Computed values

* glassy B28C72 (2.901 g/cc): r2SCAN+rVV10 (remark: a learned potential made the glass) S_vib at T = 300 K 0.603 k_B per atom, zero-point vibrational energy 153 meV per atom
* glassy Si31C43H26 (at.%, 1.889 g/cc): r2SCAN+rVV10 (remark: a learned potential made the glass) S_vib at T = 300 K 1.046 k_B per atom, zero-point vibrational energy 152 meV per atom
* glassy 61.1SiO2·25.7B2O3·13.2P2O5: r2SCAN+rVV10 (remark: a learned potential made the glass) S_vib at T = 300 K 1.68 k_B per atom, zero-point vibrational energy 114 meV per atom
* glassy As35Te53S12: r2SCAN+rVV10 (remark: a learned potential made the glass) S_vib at T = 300 K 5.45 k_B per atom, zero-point vibrational energy 23.0 meV per atom
* glassy Ge19Si44Te37: r2SCAN+rVV10 (remark: a learned potential made the glass) S_vib at T = 300 K 4.15 k_B per atom, zero-point vibrational energy 37.8 meV per atom
* amorphous Ge73Ga18Ta9 oxide: r2SCAN+rVV10 (remark: a learned potential made the glass) S_vib at T = 300 K 2.37 k_B per atom, zero-point vibrational energy 77.0 meV per atom
* glassy 67HfO2·23.1ZrO2·9.9La2O3: r2SCAN+rVV10 (remark: a learned potential made the glass) S_vib at T = 300 K 2.55 k_B per atom, zero-point vibrational energy 64.5 meV per atom
* melt-quenched amorphous Zr47Cu31Al13Ni9: r²SCAN (remark: a learned potential made the glass) S_vib at T = 300 K 4.23 k_B per atom, zero-point vibrational energy 29.8 meV per atom
* glassy (In2O3)0.51(Ga2O3)0.32(Al2O3)0.17: r2SCAN+rVV10 (remark: a learned potential made the glass) S_vib at T = 300 K 2.41 k_B per atom, zero-point vibrational energy 68.8 meV per atom
* amorphous Al60La24Ca16 oxide: r2SCAN+rVV10 (remark: a learned potential made the glass) S_vib at T = 300 K 2.19 k_B per atom, zero-point vibrational energy 76.3 meV per atom
* glassy Si17C49N10H24 (at.%, 1.893 g/cc): r2SCAN+rVV10 (remark: a learned potential made the glass) S_vib at T = 300 K 1.008 k_B per atom, zero-point vibrational energy 170 meV per atom
* glassy 66.7SiO2·16.7B2O3·16.7Na2O: r2SCAN+rVV10 (remark: a learned potential made the glass; the cells have voids) S_vib at T = 300 K 1.92 k_B per atom, zero-point vibrational energy 102 meV per atom